Q: What does r²SCAN give for alpha-AlF3 in R-3c?
A: The B/G is 0.65, the longitudinal wave speed cL is 6.50 km s⁻¹, the transverse acoustic velocity is 4.61 km s⁻¹, the average acoustic velocity is 5.00 km s⁻¹, the Debye temperature is 675 K and the minimum phonon thermal conductivity is 1.8 W/mK.

Q: What does r²SCAN give for cubic CuHfInPd in #216 ((110) biaxial strain, ε = +4.5%)?
A: The ρ is 10.91 g/cc, the ⟨dNN⟩ is 2.742 angstrom, the shortest In–X distance (X in the first shell) is 2.716 angstrom, the longest In–X distance (X = first-shell neighbor) is 2.969 angstrom and the out-of-plane strain ε⊥ for the (110) orientation is -4.086 %.

Q: What does r²SCAN give for monoclinic Fe₁₀Si in #12?
A: The single-crystal elastic constant C44 is 79.6 GPa, the single-crystal elastic constant C55 is 58.2 GPa, the single-crystal elastic constant C66 is 80.7 GPa, the single-crystal elastic constant C15 is -19.7 GPa, the single-crystal elastic constant C25 is 37.3 GPa and the single-crystal elastic constant C35 is -6.0 GPa.

Q: What does r²SCAN give for the (101) surface of NaBa17Cr12S36 in C2?
A: The surface energy per unit area is 0.67 J/m^2.

Task: estimate the r²SCAN + SOC result for cubic Fe₄NbPt in #216.
Answer: orbital moment μL of Nb for spins parallel to the a axis -0.040 μB, orbital moment μL of Fe for spins parallel to the a axis 0.060 μB and orbital moment μL of Pt for spins parallel to the a axis 0.091 μB

Task: estimate the r²SCAN result for ZnN6 in C2 (+3% uniaxial strain along [100]).
Answer: energy relative to the unstrained structure 0.730 meV atom⁻¹ and uniaxial stress (+ tensile, − compressive) 0.588 GPa

Q: What does r²SCAN+rVV10 give for rock-salt scandium antimonide in #225?
A: The direction-averaged CLTE at 300 K (full QHA with r2SCAN) is 10.9 ppm/°C and the proportion of the positive part of the thermal expansion coefficient α at 300 K cancelled by phonons with Grüneisen parameter γ < 0, from the r2SCAN functional is 1 %.

Q: What does B1WC give for neutral Oᵢ in hexagonal BaPtTe in #194 (24 atoms per supercell)?
A: The maximum site-projected spin moment is 0.000 μB.